ZnBeTe₂ (No. 115); r²SCAN+rVV10; weight loss as tellurium in the first decomposition step: 38.7 %